DFT results

| Formula | Symmetry | System | Functional | Remark | Result |
|---|---|---|---|---|---|
| Y2WMoSi2C | No. 8 | -1% uniaxial deformation along [001] | DFT (r2SCAN) | - | DOS near EF (about ±0.2 eV) 0.241 states/eV per atom; strain-induced change in total energy 0.964 meV atom⁻¹; uniaxial stress (+ tensile, − compressive) -1.698 GPa |
| L21 MnNi2Sb | - | - | r2SCAN+SOC | - | DOS near EF (about ±0.2 eV) 0.495 states/eV per atom; maximum local spin moment 3.902 μ_B; maximum absolute local orbital moment 0.011 μ_B |
| La2BiO2 | No. 139 | - | DFT-PBEsol | - | DOS near EF (about ±0.2 eV) 0.157 states/eV per atom |
| Au2Cd3 | P-3m1 | - | MS-B86bl | - | DOS near EF (about ±0.2 eV) 0.330 states/eV per atom |
| LaPtGe2As | I4mm | - | DFT (r2SCAN) | - | DOS near EF (about ±0.2 eV) 0.300 states/eV per atom |
| Hf6RhGa2 | No. 189 | in the Hf6RhSn2 lattice | DFT (r2SCAN) | - | DOS near EF (about ±0.2 eV) 0.982 states/eV per atom |
| SrMg2Pb2 | No. 139 | - | optB86b-vdW | doubtful | DOS near EF (about ±0.2 eV) 0.443 states/eV per atom |
| Fe2S2ClI | No. 25 | - | rev-vdW-DF2 | - | DOS near EF (about ±0.2 eV) 1.406 states/eV per atom; near-EF spin polarization -86.68 %; maximum local spin moment 0.886 μ_B |
| NbMo2 | No. 129 | - | DFT (r2SCAN) | - | DOS near EF (about ±0.2 eV) 0.498 states/eV per atom; ħω_p (directional average) 6.888 eV; bare in-plane plasma frequency ωp,ab 7.215 eV; unscreened plasma frequency along c 6.184 eV; orientation-averaged ρλ product 8.882 10⁻¹⁶ Ω m²; ρλ figure of merit for basal-plane transport 8.146 10⁻¹⁶ Ω m² |
| CrB | No. 63 | strained +0.75% in shear between [001] and [010] | hybrid DFT (HSE06) | - | DOS near EF (about ±0.2 eV) 0.411 states/eV per atom; mean Fermi velocity ⟨vF⟩ 4.963 10⁵ m/s; strain-induced change in total energy 0.358 meV atom⁻¹; shear stress 1.885 GPa |
| Sc2IrCoGa4 | Amm2 | -1% biaxial strain in the (001) plane | DFT (r2SCAN) | - | DOS near EF (about ±0.2 eV) 0.653 states/eV per atom; strain-induced change in total energy 2.462 meV atom⁻¹; mean in-plane stress (negative in compression) -2.322 GPa |
| BaSbAs | P3m1 | (11-20) surface, 14.4 Å film | DFT (r2SCAN) | - | DOS near EF (about ±0.2 eV) 0.435 states/eV per atom |
| PtAu3 | - | slab cut parallel to the (11-20) plane, roughly 7 Å in thickness, a {110} face of the cubic parent, outermost gold substituted with palladium | DFT (r2SCAN) | - | DOS near EF (about ±0.2 eV) 0.900 states/eV per atom |
| IrAlO4(100) surface | No. 65 | t_film = 12.4 Å | DFT (LDA) | - | DOS near EF (about ±0.2 eV) 0.528 states/eV per atom |
| Fe6InSb | P4/mmm | +1.2% biaxial strain in the (001) plane | hybrid DFT (HSE06) | - | DOS near EF (about ±0.2 eV) 0.374 states/eV per atom; near-EF spin polarization -40.10 %; maximum local spin moment 3.158 μ_B |
| Au3Ag2Sn | R32 | - | DFT (LDA) | - | DOS near EF (about ±0.2 eV) 0.253 states/eV per atom |
| ScAs | P63/mmc | on the lattice of ScSb | OFR2 | - | DOS near EF (about ±0.2 eV) 0.149 states/eV per atom |
| Nb2MoAu2 | No. 139 | - | DFT-PBEsol | - | DOS near EF (about ±0.2 eV) 0.545 states/eV per atom; VRH shear modulus G 73.48 GPa; aggregate Young's modulus Y (VRH) 197.9 GPa; single-crystal elastic constant C11 297.4 GPa; single-crystal elastic constant C12 187.4 GPa; single-crystal elastic constant C13 165.0 GPa |
| Sn2S3Te | P3m1 | -1.5% uniaxial strain along [1-100] | SCAN | - | DOS near EF (about ±0.2 eV) 0.249 states/eV per atom |
| MnAgZn(100) surface | No. 129 | t_film = 6.9 Å | DFT (LDA) | doubtful | DOS near EF (about ±0.2 eV) 0.602 states/eV per atom; near-EF spin polarization -5.42 %; maximum local spin moment 3.248 μ_B |
| SbAlPAs | No. 109 | - | DFT (r2SCAN) | - | DOS near EF (about ±0.2 eV) 0.307 states/eV per atom |
| BaSrCa2Li | No. 123 | in the BaSrCa2Cu lattice | hybrid DFT (HSE06) | - | DOS near EF (about ±0.2 eV) 1.039 states/eV per atom |
| GeSb3 | No. 166 | - | DFT-PBEsol | - | DOS near EF (about ±0.2 eV) 0.435 states/eV per atom |
| ZrIr2Ga | No. 139 | in the TiIr2Ga lattice | MS1 | - | DOS near EF (about ±0.2 eV) 0.210 states/eV per atom; mean Fermi velocity ⟨vF⟩ 8.911 10⁵ m/s |